Computed values

Q: What does r2SCAN+U+rVV10 shifted to the HSE06 gap give for Mn3VI8 (R-3m)?
A: The threshold energy for direct absorption of 1 per micrometer is 3.86 eV, the calculated absorption edge offset above Eg is 0.71 eV, the threshold energy for direct absorption of 10 per micrometer is 4.43 eV, the optical absorption coefficient for vertical transitions at a wavelength of 589 nm is 0.00 per μm and the maximum theoretical PV efficiency for a 0.5-micrometer-thick absorber (direct absorption only) is 0.5 %.

Q: What does r2SCAN+rVV10 shifted to the HSE06 gap give for Cs2RbTlCl4 (P2/m)?
A: The threshold energy for direct absorption of 1 per micrometer is 5.16 eV, the calculated absorption edge offset above Eg is 0.20 eV, the threshold energy for direct absorption of 10 per micrometer is 5.68 eV, the optical absorption coefficient for vertical transitions at a wavelength of 589 nm is 0.00 per μm and the maximum theoretical PV efficiency for a 0.5-micrometer-thick absorber (direct absorption only) is 0.0 %.

Q: What does r2SCAN shifted to the HSE06 gap give for Cu7P12S9Cl7 (P6_3mc, No. 186)?
A: The threshold energy for direct absorption of 1 per micrometer is 2.96 eV, the calculated absorption edge offset above Eg is 0.27 eV, the threshold energy for direct absorption of 10 per micrometer is 3.30 eV, the optical absorption coefficient for vertical transitions at a wavelength of 589 nm is 0.00 per μm and the maximum theoretical PV efficiency for a 0.5-micrometer-thick absorber (direct absorption only) is 4.5 %.

Q: What does r2SCAN+U shifted to the HSE06 gap give for SnVO4 (Cmmm, No. 65)?
A: The threshold energy for direct absorption of 1 per micrometer is 2.84 eV, the calculated absorption edge offset above Eg is 0.10 eV, the threshold energy for direct absorption of 10 per micrometer is 4.26 eV, the optical absorption coefficient for vertical transitions at a wavelength of 589 nm is 0.00 per μm and the maximum theoretical PV efficiency for a 0.5-micrometer-thick absorber (direct absorption only) is 6.0 %.

Q: What does r2SCAN shifted to the HSE06 gap give for calcium chromate(VI) (Cmcm, No. 63)?
A: The threshold energy for direct absorption of 1 per micrometer is 4.18 eV, the calculated absorption edge offset above Eg is 0.01 eV, the threshold energy for direct absorption of 10 per micrometer is 4.33 eV, the optical absorption coefficient for vertical transitions at a wavelength of 589 nm is 0.00 per μm and the maximum theoretical PV efficiency for a 0.5-micrometer-thick absorber (direct absorption only) is 0.0 %.

Task: estimate the r2SCAN shifted to the HSE06 gap with spin–orbit coupling result for BiSnSbO6 (P312).
Answer: threshold energy for direct absorption of 1 per micrometer 3.36 eV, calculated absorption edge offset above Eg 0.30 eV, threshold energy for direct absorption of 10 per micrometer 3.83 eV, optical absorption coefficient for vertical transitions at a wavelength of 589 nm 0.00 per μm and maximum theoretical PV efficiency for a 0.5-micrometer-thick absorber (direct absorption only) 1.8 %